1. CsVOF3 (Pbam): r2SCAN+U incompressibility 33 GPa
2. CsCrTiF$_{6}$ (C2): r2SCAN+U Ti–F nearest-neighbor distance 1.90 Å, Cr–F nearest-neighbor distance 1.99 Å, Cs–F nearest-neighbor distance 3.00 Å
3. amorphous Ta$_{2}$O$_{5}$-Nb$_{2}$O$_{5}$-ZrO$_{2}$-HfO$_{2}$ (24 mol% ZrO$_{2}$, 16.8 mol% Nb$_{2}$O$_{5}$ and 16 mol% HfO$_{2}$, balance Ta$_{2}$O$_{5}$): r2SCAN+rVV10 (remark: a learned potential made the glass; this method failed its lab check; its conductivities tend to be low) harmonic (Allen-Feldman) thermal conductivity at 600 K 0.878 W m⁻¹ K⁻¹
4. CoNiIrGa (F-43m): r2SCAN shear modulus μ 52.2 GPa, E 145 GPa, transverse contraction ratio 0.39, crystal density 12.6 g/cc, K 212 GPa, universal elastic anisotropy (A$_{U}$) 14
5. ordered Mg$_{0.5}$Cd$_{0.25}$Zn$_{0.25}$Se (I-42m): PET-OMAD-S (machine-learned potential) elastic constant C$_{44}$ 21.64 GPa, Poisson's ratio (Hill) 0.358, longitudinal wave speed c$_{L}$ in a polycrystal 4.043 km s⁻¹, polycrystalline shear wave velocity 1.899 km s⁻¹, Debye temperature from elastic constants 215.9 K
6. Sc$_{3}$Ni$_{4}$Sn$_{2}$Si$_{2}$ (Immm): r2SCAN ΔH$_{f}$ -0.69 eV per atom
7. Sc$_{5}$Rh$_{4}$Cu (P4/mmm): r2SCAN average atomic basin volume of scandium from Bader analysis 10.4 Å3, average atomic basin volume of rhodium from Bader analysis 23.3 Å3, average atomic basin volume of copper from Bader analysis 21.2 Å3
8. Pd$_{8}$Sb$_{2}$S (C2/m): HSE06 computed bandgap energy 0.00 eV
9. Cs3TaSe4 (I-42m): GAM average electron effective mass 0.74 mₑ
10. AlB$_{4}$N$_{5}$ (Imm2), (001) plane strained biaxially by +2%: PBEsol cell volume per atom 6.9 Å^3/atom
11. ZnSnSbP (Cc): r2SCAN+rVV10 Zn–P nearest-neighbor distance 2.36 Å, Sn–P nearest-neighbor distance 2.54 Å, Zn–Sb nearest-neighbor distance 2.63 Å
12. Li$_{4}$ReO$_{5}$ (P-1): r2SCAN 300 K effective density of valence-band states N$_{V}$ 6.7e+20 cm⁻³, VB1–VB2 splitting in the spin channel of the VBM 0.00 eV, depth of the opposite-spin valence-band top below the VBM 2.46 eV